hexagonal perovskite Ba5O15Ta4
functional: r2SCAN with the gap of HSE06, with independent particles
largest principal refractive index at 450 nm: 2.17